DFT results

* hexagonal AgAlZr(10$\bar{1}$0) surface in P$\bar{6}$m2, No. 187, terminated by half a layer of Ag over Al and, on the other side, terminated by half a layer of Ag over Zr: r2SCAN meta-GGA mean surface energy 1.79 J/m², mean tensile surface stress averaged over directions 2.4 N/m
* monoclinic AlAsGeSr$_{2}$ in P2$_{1}$/m, No. 11: HSE06 hybrid DFT theoretical band gap 0.58 eV
* tetragonal BaCu$_{4}$O$_{17}$P$_{4}$Ti in P4/nmm, No. 129: r2SCAN+U energy above hull 0.0 meV/atom, density 4.18 g/cm³
* orthorhombic Mn$_{6}$NbTa$_{2}$V$_{3}$ in Cmmm, No. 65, +1% biaxial strain in the (010) plane: DFT (PBEsol) lowest optical phonon at the zone centre (negative if imaginary) 112.0 cm⁻¹
* Ca2VO3 in Immm: HSE06 hybrid DFT theoretical widest gap near the Fermi level 3.530 eV, theoretical gap between filled and empty levels 3.530 eV, largest spin moment on one atom 2.399 μB
* Ge/In0.0625Al0.9375As on Ge(110): HSE06+SOC hole barrier from the first layer into the second 1.157 eV, theoretical first layer's gap 0.716 eV, theoretical second layer's gap 1.895 eV
* hexagonal tungsten bronze-type AlF$_{3}$, Li$_{\mathrm{i}}$, in the growth that favours it most: r2SCAN with HSE06 band edges formation energy with Fermi level in mid gap -1.06 eV
* tetragonal In$_{2}$Pt$_{4}$Y in I4/mmm, No. 139: r2SCAN meta-GGA net moment 0.00 μB/atom
* RbH2PO3 in P21/c, Rb vacancy, site 4e at 0.4 0.24 0.49: r2SCAN with HSE06 band edges (remark: further charges may be stable) zero phonon line (electron capture at charge 0) 5.71 eV, relaxation energy (electron capture at charge 0) 1.68 eV, mean phonon energy (electron capture at charge 0) 91 meV, classical barrier to nonradiative capture (electron capture at charge 0) 2.42 eV, emission peak if radiative (electron capture at charge 0) 4.03 eV, emission width at 300 K (electron capture at charge 0) 0.95 eV
* cubic Cl$_{6}$Fr$_{2}$GaIn in Fm$\bar{3}$m, No. 225: r2SCAN+rVV10 shifted to the HSE06 gap refractive index at long wavelengths 1.95, electronic permittivity 3.81, refractive index at 589 nm 2.08, onset of direct absorption at 1 per μm 3.09 eV, theoretical onset above band gap 0.69 eV, onset of direct absorption at 10 per μm 3.09 eV
* NaGaTeS in I212121: r2SCAN+rVV10 electron mass (along c) 0.25 m_e, electron mass (along a) 0.25 m_e, electron mass (along b) 0.33 m_e
* tetragonal AuPt$_{2}$Rh in P4mm, No. 99: r2SCAN meta-GGA energy of formation 0.05 eV/atom
* rhombohedral K$_{4}$SbSe$_{8}$Y$_{3}$ in R$\bar{3}$m, No. 166, at 300 K: r2SCAN+rVV10 lattice thermal conductivity 2.6 W/(m K), isotopically pure lattice thermal conductivity 2.6 W/(m K), lattice thermal conductivity in 100 nm grains 2.1 W/(m K), lattice thermal diffusivity 1.9 mm²/s, isochoric heat capacity 1.40 MJ/(m³ K), heat capacity weighted anharmonic linewidth percent of frequency 1.6
* tetragonal Al$_{2}$AsP in I$\bar{4}$2d, No. 122, p-type conduction: HSE06+SOC Seebeck coefficient at 600 K (doping 1e+18 per cm³) 647 μV/K, Seebeck coefficient at 600 K (doping 1e+19 per cm³) 450 μV/K, Seebeck coefficient at 600 K (doping 1e+20 per cm³) 260 μV/K, Seebeck coefficient at 600 K (doping 1e+21 per cm³) 109 μV/K
* SrNb(BO3)2 in P-1: r2SCAN shifted to the HSE06 gap theoretical onset above band gap 0.16 eV, onset of direct absorption at 10 per μm 5.76 eV, direct absorption at 589 nm 1.8 per μm, efficiency of an ideal solar cell 0.5 μm thick by direct absorption 10.3 %
* C7H10N2O2 in P-1, at 4 GPa: rVV10 (remark: doubtful: the cell isn't fully relaxed) theoretical band gap 3.98 eV